{"formula": "tetragonal ZnHg3S4", "sg": "I-42m, #121", "xc": "DFT-HSE06", "magnetic moment [μB per formula unit]": 0.00}
{"formula": "TiW2Ge6", "sg": "C222", "xc": "DFT-r2SCAN", "magnetic moment [μB per formula unit]": 0.00}
{"formula": "Ca2Zn", "sg": "Pnma", "xc": "r2SCAN+rVV10", "magnetic moment [μB per formula unit]": 0.00}
{"formula": "Tl5CeS4", "sg": "C2/m", "xc": "DFT-r2SCAN", "magnetic moment [μB per formula unit]": 0.00}
{"formula": "CdP2", "sg": "I4122", "xc": "r2SCAN+rVV10", "magnetic moment [μB per formula unit]": 0.00}
{"formula": "hexagonal WRe3S4Se4", "sg": "P-6m2, #187", "xc": "optB88-vdW", "magnetic moment [μB per formula unit]": 0.00}
{"formula": "cubic CdAgRhSi", "sg": "F-43m, #216", "xc": "DFT-r2SCAN", "magnetic moment [μB per formula unit]": 0.00}
{"formula": "ZrMnB4", "sg": "Pbam", "xc": "revTPSS", "magnetic moment [μB per formula unit]": 0.00}
{"formula": "monoclinic Ba2Ge2Bi", "sg": "C2/m, #12", "xc": "DFT-r2SCAN", "magnetic moment [μB per formula unit]": 0.00}
{"formula": "monoclinic Ta3Hf5N12", "sg": "Pm, #6", "xc": "DFT-r2SCAN", "magnetic moment [μB per formula unit]": 0.00}
{"formula": "Rh2Co8Pt", "sg": "C2/m", "xc": "DFT-HSE06", "remark": "doubtful: the run may have ended in a false, metastable or unconverged electronic or spin state", "magnetic moment [μB per formula unit]": 18.42}
{"formula": "rhombohedral SrTiB2O6", "sg": "R-3, #148", "xc": "r2SCANh", "magnetic moment [μB per formula unit]": 0.00}
{"formula": "VNbO4", "sg": "P-4m2", "xc": "TPSS", "remark": "another spin order may be lower", "magnetic moment [μB per formula unit]": 1.98}
{"formula": "orthorhombic Ni7Co9H4", "sg": "Cmmm, #65", "xc": "DFT-r2SCAN", "remark": "the magnetic order is undecided", "magnetic moment [μB per formula unit]": 19.48}
{"formula": "monoclinic V2Ti2O7", "sg": "C2/m, #12", "xc": "r2SCAN+U", "magnetic moment [μB per formula unit]": 0.00}
{"formula": "tetragonal AuTlTe2", "sg": "P4/mbm, #127", "xc": "DFT-HSE06", "magnetic moment [μB per formula unit]": 0.00}
{"formula": "monoclinic MnMoB8", "sg": "P2/m, #10", "xc": "WC", "remark": "another spin order may be lower", "magnetic moment [μB per formula unit]": 0.61}
{"formula": "GeRuTe", "sg": "P21/c", "xc": "DFT-r2SCAN", "magnetic moment [μB per formula unit]": 0.00}
{"formula": "L10 PdMn", "sg": "P4/mmm, #123", "xc": "DFT-r2SCAN", "remark": "not the ground state", "magnetic moment [μB per formula unit]": 4.58}
{"formula": "Eu2ZnCu3Ga4", "sg": "Cm", "xc": "DFT-HSE06", "remark": "another spin order may be lower", "magnetic moment [μB per formula unit]": 14.41}
{"formula": "orthorhombic Ga4Y3", "sg": "Cmcm, #63", "xc": "DFT-PBE", "magnetic moment [μB per formula unit]": 0.00}
{"formula": "Li5B4", "sg": "P-3m1", "xc": "DFT-r2SCAN", "magnetic moment [μB per formula unit]": 0.00}
{"formula": "orthorhombic Fe2ThSi", "sg": "Cmcm, #63", "xc": "r2SCAN+rVV10", "remark": "the magnetic order is undecided", "magnetic moment [μB per formula unit]": 0.00}
{"formula": "orthorhombic Sn2Pr", "sg": "Cmmm, #65", "xc": "DFT-r2SCAN", "remark": "other calculations of this phase find no net moment", "magnetic moment [μB per formula unit]": 2.30}
{"formula": "La5RhTe4", "sg": "P4/nmm", "xc": "DFT-PBEsol", "magnetic moment [μB per formula unit]": 0.00}
{"formula": "orthorhombic Fe3BO6", "sg": "Pnma, #62", "xc": "r2SCAN+U", "magnetic moment [μB per formula unit]": 0.00}
{"formula": "orthorhombic V2CaO5", "sg": "Pmmn, #59", "xc": "r2SCAN+U", "magnetic moment [μB per formula unit]": 0.00}
{"formula": "triclinic Mo5Mn2K6O20", "sg": "P1, #1", "xc": "r2SCAN+U", "magnetic moment [μB per formula unit]": 0.00}
{"formula": "orthorhombic Al5CrV3", "sg": "Imm2, #44", "xc": "vdW-DF2", "remark": "doubtful: the cell isn't fully relaxed; another spin order may be lower", "magnetic moment [μB per formula unit]": 0.93}
{"formula": "cubic TlCa2Na", "sg": "Fm-3m, #225", "xc": "DFT-r2SCAN", "magnetic moment [μB per formula unit]": 0.00}
{"formula": "orthorhombic MoGe2", "sg": "Pnma, #62", "xc": "DFT-r2SCAN", "magnetic moment [μB per formula unit]": 0.00}
{"formula": "LiFeAl2O6", "sg": "C2/m", "xc": "DFT-r2SCAN", "remark": "not the ground state", "magnetic moment [μB per formula unit]": 3.0}